compound & symmetry & system & functional & result \\
\hline
Bi$_3$ScS$_6$ & R-3, #148 & point defect Mo$_{Sc}$ & the study of a defect in HSE06 (in r2SCAN+rVV10's lattice) & E$_C$ − E$_D$ (HSE06) 1.50 eV; HSE06 ionization energy of the deepest defect level, measured from the nearer band edge 0.89 eV \\
Ba$_2$Ta$_2$O$_7$ & Cmcm, #63 & point defect Hf$_{Ta}$ & the study of a defect in HSE06 (with r2SCAN's lattice and size correction) & E$_C$ − E$_D$ (HSE06) 2.82 eV; HSE06 acceptor ionisation energy of the defect, measured from the top of the valence band 1.66 eV; HSE06 ionization energy of the deepest defect level, measured from the nearer band edge 1.66 eV \\